Formula & Space group & Functional & Remark & Result \\
\hline
Ga$_2$Pd & Im$\bar{3}$m & r2SCAN meta-GGA & - & magnetic moment 0.00 μB per formula unit \\
CuSrO$_2$ & Cmcm & r²SCAN+U & - & total magnetic moment 0.00 μB/formula unit \\
MnN & I4/mmm & DFT (PBEsol) & - & magnetic moment 0.00 μB per formula unit \\
Li$_2$SO$_4$ & P6$_3$/m & r²SCAN+rVV10 & - & total spin moment per formula unit 0.00 μB \\
AlAuV$_2$ & I4/mmm & r2SCAN meta-GGA & - & net moment 0.00 μB/formula unit \\
ErBO$_3$ & R$\bar{3}$c & r2SCAN meta-GGA & 4f moments left out & magnetic moment per formula unit 0.00 μB \\
OsLuC & P4/mmm & r²SCAN+rVV10 & - & total spin moment 0.00 μB/formula unit \\
TiCuTeO$_5$ & P2$_1$2$_1$2$_1$ & r²SCAN+rVV10 & - & net magnetic moment 0.00 μB per formula unit \\